First-principles data

[GGA-PBEsol] NaRhS2 (P-3m1): unit cell volume = 70.15 Å³, number of atoms in the cell = 4
[r²SCAN] lutetium orthotantalate (LuTaO4) (Cmc2_1): volume of the conventional unit cell (24 atoms) = 313.3 Å³, volume per atom = 13.06 Å³
[r2SCAN+D4] Bi3Te4 (R-3m): unit-cell volume (hexagonal axes, 21 atoms) = 731.0 Å³
[PET-OMat-S (machine-learned potential)] CrPb2 (P6_222): unit cell volume = 236.9 Å³, number of atoms in the cell = 9
[r²SCAN] Sc11Ir4Ga9 (Cmmm): unit-cell volume (48 atoms) = 878.4 Å³
[GGA-PBEsol] Sc2SiBSe (R3m): volume of the conventional unit cell (hexagonal axes, 15 atoms) = 231.3 Å³, volume per atom = 15.42 Å³
[GGA-PBEsol] SrSnSb2O8 (C2/m): unit cell volume (Z = 2) = 361.6 Å³
[r²SCAN] La2MnAgAs2O2 (P-4m2): conventional cell volume (8 atoms) = 156.7 Å³, volume per atom = 19.59 Å³
[r²SCAN] BeHg2Cd2S5 (Imm2): unit cell volume (20 atoms) = 461.5 Å³
[r²SCAN] In5Ga2P7 (R3m): volume of the conventional unit cell (hexagonal axes) = 1016 Å³, number of formula units Z = 3
[SevenNet-0 (machine-learned potential)] ZrRuCoSi2 (I-4m2): cell volume = 146.9 Å³, number of formula units Z = 2, volume per atom = 14.69 Å³
[GGA-PBEsol] Ga3Te (R-3m): unit cell volume (hexagonal axes) = 262.0 Å³, number of formula units Z = 3
[r²SCAN] Hf11Mn2Os8Ir3 (P-3m1): unit cell volume = 403.4 Å³, number of atoms in the cell = 24
[r²SCAN] La3NiPt (P21/m): conventional cell volume (Z = 2) = 271.0 Å³
[SevenNet-0 (machine-learned potential)] Eu4GeSTe4 (I4mm): volume of the conventional unit cell (Z = 2) = 653.0 Å³
[PET-OMat-S (machine-learned potential)] PrTlTe2 (R-3m): volume of the conventional unit cell (hexagonal axes, 12 atoms) = 451.1 Å³, volume per atom = 37.59 Å³
[r2SCAN+rVV10] Ba4RhAgZn2 (P-6m2): cell volume V (Z = 1) = 302.3 Å³, volume per atom = 37.79 Å³
[r2SCAN+rVV10] Mg19Cd5Te23 (Amm2): volume of the unit cell = 3130 Å³, number of formula units Z = 2
[r²SCAN] SD-Li2PO2N: cell volume = 228.0 Å³, number of formula units Z = 4
[SCAN] InGaN2 (P3m1): volume of the conventional unit cell = 107.6 Å³, number of formula units Z = 2
[r²SCAN] Sr4Ti3TaO12 (Im-3m): cell volume V = 490.4 Å³, number of atoms in the cell = 40
[GGA-PBEsol] Nb2S5 (Fdd2) (remark: doubtful): conventional cell volume = 1561 Å³, number of atoms in the cell = 56, volume per atom = 27.88 Å³
[r²SCAN] BaZn2AgSi (I4mm): unit-cell volume (10 atoms) = 216.8 Å³
[PET-OMat-S (machine-learned potential)] TiTaNb2 (F-43m): unit cell volume (16 atoms) = 287.8 Å³
[r²SCAN] AgRa2ReO6 (Fm-3m): unit cell volume (40 atoms) = 625.9 Å³, volume per atom = 15.65 Å³
[PET-OMat-S (machine-learned potential)] Mg2CuGe (F-43m): unit cell volume (16 atoms) = 278.0 Å³, volume per atom = 17.38 Å³
[GGA-PBE] AuInSSe (I2_12_12_1): cell volume V (Z = 4) = 425.5 Å³
[r²SCAN] Ru6BSi2 (P-62m): cell volume V = 110.8 Å³, number of formula units Z = 1
[r²SCAN] beta-lithium alanate: cell volume (Z = 4) = 211.8 Å³
[OFR2] Ru2PN3 (Pm): cell volume V (Z = 1) = 61.71 Å³, volume per atom = 10.28 Å³
[GGA-PBEsol] ZrMg2 (Fd-3m): cell volume V (24 atoms) = 516.2 Å³, volume per atom = 21.51 Å³
[GGA-PBEsol] SrTl (Pm-3m): unit cell volume (Z = 1) = 65.16 Å³